DFT results

With r2SCAN+rVV10, we obtain for C24H24Cl2N8O4Pt (P-1, no. 2) a heat of formation of -0.2 eV atom⁻¹. Calculations on P4SiSnZn2 (I-4, no. 82) with HSE06+D3 yield a heat of formation of -0.3 eV atom⁻¹. Calculations on CrMnSb2O8 (Cmmm) with optPBE-vdW (remark: doubtful: it includes the strain energy of another functional's geometry) yield a heat of formation of -1.7 eV atom⁻¹. Calculations on La3RuGe (Pm) with r2SCAN yield a heat of formation of -0.6 eV atom⁻¹. With r2SCAN, we obtain for Ag3BaIn3 (Pmmn, no. 59) a heat of formation of -0.3 eV atom⁻¹. Calculations on GaI4La (C2/m, no. 12) with r2SCAN+rVV10 yield a heat of formation of -1.2 eV atom⁻¹. Calculations on Al2AuTi (P4/mmm, no. 123) with RPA@r2SCAN yield a heat of formation of -0.5 eV atom⁻¹. With r2SCAN, we obtain for AsCeO2Y (I4mm, no. 107) a heat of formation of -3.0 eV atom⁻¹.